DFT results

monoclinic C9H10AgNO3 (P2_1) / r2SCAN+rVV10 / 11 component of the elastic stiffness tensor in Voigt notation 76.6 GPa / 12 component of the elastic stiffness tensor in Voigt notation 20.0 GPa / 13 component of the elastic stiffness tensor in Voigt notation 10.3 GPa / 22 component of the elastic stiffness tensor in Voigt notation 31.8 GPa / 23 component of the elastic stiffness tensor in Voigt notation 17.6 GPa / 33 component of the elastic stiffness tensor in Voigt notation 16.2 GPa
orthorhombic IrNi3Ge2 (Pmc2_1) / r2SCAN / 11 component of the elastic stiffness tensor in Voigt notation 323 GPa / 12 component of the elastic stiffness tensor in Voigt notation 174 GPa / 13 component of the elastic stiffness tensor in Voigt notation 179 GPa / 22 component of the elastic stiffness tensor in Voigt notation 314 GPa / 23 component of the elastic stiffness tensor in Voigt notation 174 GPa / 33 component of the elastic stiffness tensor in Voigt notation 234 GPa
triclinic Te3SeO8 (P-1) / r2SCAN+rVV10 / 44 component of the elastic stiffness tensor in Voigt notation 14.6 GPa / 55 component of the elastic stiffness tensor in Voigt notation 18.3 GPa / 66 component of the elastic stiffness tensor in Voigt notation 33.5 GPa / 14 component of the elastic stiffness tensor in Voigt notation 0.2 GPa / 15 component of the elastic stiffness tensor in Voigt notation -3.6 GPa / 16 component of the elastic stiffness tensor in Voigt notation -2.0 GPa
Mg4Cu2In5 (P2/m) / r2SCAN / 44 component of the elastic stiffness tensor in Voigt notation 28.1 GPa / 55 component of the elastic stiffness tensor in Voigt notation 22.6 GPa / 66 component of the elastic stiffness tensor in Voigt notation 22.0 GPa / 15 component of the elastic stiffness tensor in Voigt notation -8.5 GPa / 25 component of the elastic stiffness tensor in Voigt notation 2.7 GPa / 35 component of the elastic stiffness tensor in Voigt notation 0.4 GPa
Ca2GaGe (P21/m) / r2SCAN / 44 component of the elastic stiffness tensor in Voigt notation 43.4 GPa / 55 component of the elastic stiffness tensor in Voigt notation 29.2 GPa / 66 component of the elastic stiffness tensor in Voigt notation 39.9 GPa / 15 component of the elastic stiffness tensor in Voigt notation -4.6 GPa / 25 component of the elastic stiffness tensor in Voigt notation 0.3 GPa / 35 component of the elastic stiffness tensor in Voigt notation 2.0 GPa
triclinic K2PS5 (P-1) / r2SCAN+rVV10 / 44 component of the elastic stiffness tensor in Voigt notation 14.4 GPa / 55 component of the elastic stiffness tensor in Voigt notation 11.9 GPa / 66 component of the elastic stiffness tensor in Voigt notation 6.8 GPa / 14 component of the elastic stiffness tensor in Voigt notation 0.3 GPa / 15 component of the elastic stiffness tensor in Voigt notation 3.0 GPa / 16 component of the elastic stiffness tensor in Voigt notation 2.0 GPa
monoclinic CoGe2 (cobalt digermanide) (C2/m) / r2SCAN / 11 component of the elastic stiffness tensor in Voigt notation 260 GPa / 12 component of the elastic stiffness tensor in Voigt notation 122 GPa / 13 component of the elastic stiffness tensor in Voigt notation 78.9 GPa / 22 component of the elastic stiffness tensor in Voigt notation 159 GPa / 23 component of the elastic stiffness tensor in Voigt notation 112 GPa / 33 component of the elastic stiffness tensor in Voigt notation 206 GPa
monoclinic Ti2MnSe2S2 (C2/m) / r2SCAN / 46 component of the elastic stiffness tensor in Voigt notation -7.1 GPa
monoclinic C11H14Cl2O (P2_1) / r2SCAN+rVV10 / 11 component of the elastic stiffness tensor in Voigt notation 15.0 GPa / 12 component of the elastic stiffness tensor in Voigt notation 7.6 GPa / 13 component of the elastic stiffness tensor in Voigt notation 11.1 GPa / 22 component of the elastic stiffness tensor in Voigt notation 14.3 GPa / 23 component of the elastic stiffness tensor in Voigt notation 10.0 GPa / 33 component of the elastic stiffness tensor in Voigt notation 17.5 GPa
orthorhombic CuCo2La2 (Immm) / r2SCAN / 44 component of the elastic stiffness tensor in Voigt notation 13.9 GPa / 55 component of the elastic stiffness tensor in Voigt notation 9.2 GPa / 66 component of the elastic stiffness tensor in Voigt notation 26.0 GPa
laurionite-type strontium hydroxide iodide / r2SCAN / 44 component of the elastic stiffness tensor in Voigt notation 10.8 GPa / 55 component of the elastic stiffness tensor in Voigt notation 12.9 GPa / 66 component of the elastic stiffness tensor in Voigt notation 9.7 GPa
tetragonal Mg5ScLa2 (I4/mmm) / r2SCAN / 11 component of the elastic stiffness tensor in Voigt notation 75.8 GPa / 12 component of the elastic stiffness tensor in Voigt notation 0.4 GPa / 13 component of the elastic stiffness tensor in Voigt notation 34.9 GPa / 33 component of the elastic stiffness tensor in Voigt notation 53.0 GPa / 44 component of the elastic stiffness tensor in Voigt notation 39.6 GPa / 66 component of the elastic stiffness tensor in Voigt notation 4.9 GPa
triclinic C2H7GdO8S (P-1) / r2SCAN+rVV10 / 44 component of the elastic stiffness tensor in Voigt notation 13.9 GPa / 55 component of the elastic stiffness tensor in Voigt notation 30.1 GPa / 66 component of the elastic stiffness tensor in Voigt notation 24.8 GPa / 14 component of the elastic stiffness tensor in Voigt notation -0.2 GPa / 15 component of the elastic stiffness tensor in Voigt notation 0.6 GPa / 16 component of the elastic stiffness tensor in Voigt notation -0.1 GPa
tetragonal Pd8Te (I4/mmm) / r2SCAN / 11 component of the elastic stiffness tensor in Voigt notation 253 GPa / 12 component of the elastic stiffness tensor in Voigt notation 101 GPa / 13 component of the elastic stiffness tensor in Voigt notation 157 GPa / 33 component of the elastic stiffness tensor in Voigt notation 193 GPa / 44 component of the elastic stiffness tensor in Voigt notation 54.7 GPa / 66 component of the elastic stiffness tensor in Voigt notation 6.0 GPa
CaHf2Ir2 (I4/mmm) / r2SCAN / 11 component of the elastic stiffness tensor in Voigt notation 159 GPa / 12 component of the elastic stiffness tensor in Voigt notation 122 GPa / 13 component of the elastic stiffness tensor in Voigt notation 101 GPa / 33 component of the elastic stiffness tensor in Voigt notation 202 GPa / 44 component of the elastic stiffness tensor in Voigt notation 30.7 GPa / 66 component of the elastic stiffness tensor in Voigt notation 56.0 GPa
tetragonal Pd5La2Ge2 (P4/mmm) / r2SCAN / 11 component of the elastic stiffness tensor in Voigt notation 143 GPa / 12 component of the elastic stiffness tensor in Voigt notation 84.9 GPa / 13 component of the elastic stiffness tensor in Voigt notation 98.9 GPa / 33 component of the elastic stiffness tensor in Voigt notation 158 GPa / 44 component of the elastic stiffness tensor in Voigt notation 48.9 GPa / 66 component of the elastic stiffness tensor in Voigt notation 34.7 GPa